[r2SCAN+rVV10] BrIO2U2 in P4mm, No. 99: conduction-band density-of-states effective mass = 2.7 m0, effective DOS Nc (T = 300 K) = 1.1e+20 cm⁻³, ΔE to next CB (same spin) = 0.01 eV, hole effective mass = 12 m0, hole DOS effective mass = 11 m0, effective DOS Nv (T = 300 K) = 9.7e+20 cm⁻³
[GGA-PBEsol] Nb3W in R-3m: density of electronic states g(E) within roughly 0.2 eV on either side of the Fermi level = 1.113 states/eV per atom, mean magnitude of the group velocity on the Fermi surface = 5.638 10⁵ m/s, shear modulus (VRH average) = 40.25 GPa, Young's modulus E in the Hill approximation = 113.6 GPa, C11 = 262.6 GPa, C12 = 179.7 GPa
[r²SCAN] Co3FeN4 in I-42m, No. 121: unscreened intraband plasma energy = 3.92 eV, smallest eigenvalue of the unscreened plasma frequency tensor = 3.53 eV, lowest plasmon energy ħω_pl = 10.10 eV, −ε′/ε″ (633 nm) = 0.45, fraction of incident sunlight absorbed by an opaque specimen = 31 %, fraction of daylight transmitted by a 10-nm-thick film = 19 %
[r²SCAN] Rh2SbSnSr in P4/nmm, No. 129 (remark: the magnetic order is undecided): magnetization M = 0.0 Bohr magnetons per atom
[r²SCAN] Ti2CrFeIr2Al2 in P-4m2: Vzz at the Ti nucleus = -1.34 ×10²¹ V/m², titanium electric field gradient (EFG) asymmetry parameter = 0.94, absolute value of eQV_zz/h at the titanium nucleus = 7.99 MHz, max. NQR freq. (Ti) = 1.55 MHz, Vzz at the Cr nucleus = -1.02 ×10²¹ V/m²
[r2SCAN + SOC] AsIrS in Pca21, No. 29, hole carriers: absolute Seebeck coefficient S(T = 300 K) at doping level N = 1e+18 cm⁻³ = 648 μV K⁻¹, absolute Seebeck coefficient S(T = 300 K) at doping level N = 1e+19 cm⁻³ = 450 μV K⁻¹, absolute Seebeck coefficient S(T = 300 K) at doping level N = 1e+20 cm⁻³ = 262 μV K⁻¹, absolute Seebeck coefficient S(T = 300 K) at doping level N = 1e+21 cm⁻³ = 112 μV K⁻¹
[r²SCAN] Au6Ga in R-3, No. 148 (remark: elastically unstable): elastic stiffness C15 = -9.4 GPa
[r2SCAN+rVV10] scheelite-type SrMoO4 in I41/a: calculated Eg = 4.1 eV
[r²SCAN] CuGaMnPd in F-43m, No. 216: 4s-projected electron count per Ga site in the occupied bands = 1.3, Ga 4s-band center vs. EF (occupied states) = -7.28 eV, 4p-projected electron count per Ga site in the occupied bands = 2.8, Ga 4p-band center vs. EF (occupied states) = -3.60 eV
[r2SCAN+rVV10] P-3m1 SnSe2(0001) on P-3m1 Pd3P2S8(0001): interface separation energy = 0.104 J/m², minimum distance across the interface d_min = 3.68 angstrom, interfacial dipole shift = 0.0696 eV
[r²SCAN] La2RhAg2 in C2/m: unscreened intraband plasma energy = 2.84 eV, smallest eigenvalue of the unscreened plasma frequency tensor = 2.39 eV, lowest plasmon energy ħω_pl = 10.78 eV, −ε′/ε″ (633 nm) = 0.03, fraction of incident sunlight absorbed by an opaque specimen = 45 %, fraction of daylight transmitted by a 10-nm-thick film = 30 %
[r2SCAN+rVV10] Br6Ge2Sn in C2/m, No. 12 (remark: doubtful): minimum optical phonon frequency ω_min at the Γ point (imaginary modes negative) = -41.01 cm^-1